First-principles data

Formula, Case, Functional, Remark, Formation energy with the Fermi level at midgap [eV]
B1 lead telluride, "tellurium-on-lead antisite (TePb), at the defect's most favorable μ limit", r2SCAN+rVV10 with HSE06 band edges, further charges may be stable, 1.04